Calculated properties

According to r2SCAN meta-GGA, Tutton salt Cs2Zn(SO4)2·6H2O has a cell volume per atom of 11.7 Å^3/atom.
According to r2SCAN meta-GGA, monoclinic ZrPdAu4 in C2/m, no. 12 has a cell volume per atom of 17.4 Å^3/atom.
At the r2SCAN+U+rVV10 level, Zn2MnSnO6 in P1 shows a cell volume per atom of 10.9 Å^3/atom.
At the r2SCAN meta-GGA level, trigonal BaMg2(PO4)2 in P-3, no. 147 shows a cell volume per atom of 15.3 Å^3/atom.
According to r2SCAN meta-GGA, Zn8Ti6V6N9 in P-3 has a cell volume per atom of 11.2 Å^3/atom.
At the r2SCAN meta-GGA level, Ti32C16ON16 in R3m (no spin) shows a cell volume per atom of 9.8 Å^3/atom.
At the r2SCAN meta-GGA level, ScCu6Si2 in P4/mmm shows a cell volume per atom of 13.2 Å^3/atom.
According to r2SCAN meta-GGA, tetragonal Pt5AgSi in P4/mmm, no. 123 has a cell volume per atom of 15.6 Å^3/atom.